Calculated properties

Within r²SCAN, for the best-conducting or the mean polarisation, GaPdNa (Pnma, orthorhombic) is found to have a lowest plasmon energy (best-conducting or mean polarization) of 7.52 eV.

ordered TiSb0.5P0.5 (P63/mmc, hexagonal) was studied in r²SCAN, for the best-conducting or the mean polarisation (remark: above a zero of ε1 at 0.32 eV that is too damped to count), where its lowest plasmon energy (best-conducting or mean polarization) equals 18.82 eV.

YB2C (P42/mbc, tetragonal) was studied in r²SCAN+rVV10, for the best-conducting or the mean polarisation (remark: above a zero of ε1 at 2.24 eV that is too damped to count), where its lowest plasmon energy (best-conducting or mean polarization) equals 17.46 eV.

Within r²SCAN, for the best-conducting or the mean polarisation, CaMg2Sn2 (I4/mmm) is found to have a lowest plasmon energy (best-conducting or mean polarization) of 12.52 eV.

Within r²SCAN, for the best-conducting or the mean polarisation, Tl3Ca (Pm-3m, cubic) is found to have a lowest plasmon energy (best-conducting or mean polarization) of 10.43 eV.

Y2CaTe3 (P63/mmc, hexagonal) was studied in r²SCAN+rVV10, for the best-conducting or the mean polarisation (remark: above a zero of ε1 at 1.38 eV that is too damped to count), where its lowest plasmon energy (best-conducting or mean polarization) equals 15.33 eV.

Within r²SCAN+rVV10, for the best-conducting or the mean polarisation, SrLi3GeN2 (P21/m, monoclinic) (wavelength: 633, thickness: 10) is found to have a lowest plasmon energy (best-conducting or mean polarization) of 2.14 eV and a photon energy at which the interband ε_2 reaches 1 for the best-conducting or the mean polarization of 2.94 eV.

Within r²SCAN+rVV10, for the best-conducting or the mean polarisation, SrLiPo3 (P4/nmm, tetragonal) is found to have a lowest plasmon energy (best-conducting or mean polarization) of 2.72 eV.

Within PBE, for the best-conducting or the mean polarisation, Sn6YSr (P4/mmm, tetragonal) (wavelength: 633, thickness: 10) is found to have a lowest plasmon energy (best-conducting or mean polarization) of 12.95 eV.

Li3MgF2 (R-3m) was studied in r²SCAN+rVV10, for the best-conducting or the mean polarisation, where its lowest plasmon energy (best-conducting or mean polarization) equals 5.69 eV.

Within r²SCAN, for the best-conducting or the mean polarisation, Al6NiBa7Si7 (P-6m2, hexagonal) (remark: above a zero of ε1 at 1.28 eV that is too damped to count) is found to have a lowest plasmon energy (best-conducting or mean polarization) of 11.23 eV.

Within r²SCAN, for the best-conducting or the mean polarisation, 1T-tantalum disulphide (P-3m1, trigonal) (wavelength: 1550, thickness: 10) (remark: above a zero of ε1 at 2.75 eV that is too damped to count) is found to have a lowest plasmon energy (best-conducting or mean polarization) of 21.73 eV.

LiNbO3-type ReLiO3 was studied in r²SCAN, for the best-conducting or the mean polarisation, where its lowest plasmon energy (best-conducting or mean polarization) equals 2.60 eV.

Rh3LuC (Pm-3m, cubic) was studied in r²SCAN, for the best-conducting or the mean polarisation, where its lowest plasmon energy (best-conducting or mean polarization) equals 8.02 eV.

Within r²SCAN, for the best-conducting or the mean polarisation, PdLi2Si (F-43m, cubic) is found to have a lowest plasmon energy (best-conducting or mean polarization) of 3.06 eV.

Within r²SCAN, for the best-conducting or the mean polarisation, Ta2VSiC (Cmcm) is found to have a lowest plasmon energy (best-conducting or mean polarization) of 21.91 eV.